First-principles data

| compound | space group | case | theory | remark | result |
|---|---|---|---|---|---|
| ordered Ga0.5Al0.5F3 | R-3 | Si-on-Ga substitution (SiGa) | r2SCAN with HSE06 band edges | further charges may be stable | number of singly occupied orbitals in the +1 charge state 0.00; number of singly occupied orbitals in the 0 charge state 1 |
| Zn4P6N12S | I-43m | N vacancy | r2SCAN with HSE06 band edges | further charges may be stable | number of singly occupied orbitals in the +3 charge state 0.00; number of singly occupied orbitals in the +1 charge state 0.00; number of singly occupied orbitals in the -1 charge state 0.00; number of singly occupied orbitals in the -2 charge state 1; number of singly occupied orbitals in the -3 charge state 0.00 |
| V2O5 | Pnma | V vacancy, site 4c at 0.37 0.25 0.02 | r2SCAN+rVV10 with HSE06 band edges | further charges may be stable | number of singly occupied orbitals in the +3 charge state 0.00; number of singly occupied orbitals in the +2 charge state 1; number of singly occupied orbitals in the 0 charge state 1; number of singly occupied orbitals in the -1 charge state 0.00; number of singly occupied orbitals in the -2 charge state 1; number of singly occupied orbitals in the -3 charge state 0.00 |
| arsenopyrite-type FeSbS | - | Cl-on-S substitution (ClS) | r2SCAN with HSE06 band edges | - | number of singly occupied orbitals in the +1 charge state 0.00; number of singly occupied orbitals in the 0 charge state 1; number of singly occupied orbitals in the -1 charge state 0.00 |
| orthorhombic copper cadmium germanium sulfide | - | Cu antisite on the Ge site (CuGe) | r2SCAN with HSE06 band edges | - | number of singly occupied orbitals in the 0 charge state 1; number of singly occupied orbitals in the -1 charge state 2; number of singly occupied orbitals in the -2 charge state 1 |
| chalcopyrite BeGeP2 | - | O-on-P substitution (OP) | r2SCAN with HSE06 band edges | - | number of singly occupied orbitals in the +1 charge state 0.00; number of singly occupied orbitals in the 0 charge state 1; number of singly occupied orbitals in the -1 charge state 0.00 |
| La2ScAlO6 | P21/c | F on O's site, site 4e at 0.19 0.01 0.26 | r2SCAN with HSE06 band edges | further charges may be stable | number of singly occupied orbitals in the +1 charge state 0.00; number of singly occupied orbitals in the 0 charge state 1 |
| Ag2LiPS4 | I-42m | Cl-on-S substitution (ClS) | r2SCAN with HSE06 band edges | - | number of singly occupied orbitals in the +1 charge state 0.00; number of singly occupied orbitals in the 0 charge state 1; number of singly occupied orbitals in the -1 charge state 0.00 |